Task: estimate the GGA-PBEsol result for MoCo$_{3}$ in P$\bar{6}$m2.
Answer: cell volume (Z = 1) 47.03 Å³

Q: What does SCAN+rVV10 give for PbFCl-type barium hydride chloride?
A: The cell volume V (6 atoms) is 136.9 Å³ and the volume per atom is 22.81 Å³.

Task: estimate the r2SCAN+rVV10 result for PdICl in P-1.
Answer: unit cell volume 169.3 Å³, number of formula units Z 2 and volume per atom 28.22 Å³

Q: What does AM05 give for CuCd in Pm$\bar{3}$m?
A: The unit cell volume is 30.86 Å³ and the number of formula units Z is 1.

Task: estimate the r2SCAN+rVV10 result for Y$_{4}$BSe$_{3}$ in R$\bar{3}$m.
Answer: cell volume V (hexagonal axes, Z = 3) 547.2 Å³

Q: What does r²SCAN give for FeB-type zirconium monosilicide?
A: The unit cell volume is 141.3 Å³ and the number of atoms in the cell is 8.

Q: What does r²SCAN give for YNi$_{2}$RuGa$_{4}$ in R$\bar{3}$m?
A: The cell volume V (hexagonal axes, 24 atoms) is 374.4 Å³.

Task: estimate the HSE result for TiNi2Si2 in I4/mmm.
Answer: unit cell volume 126.4 Å³ and number of formula units Z 2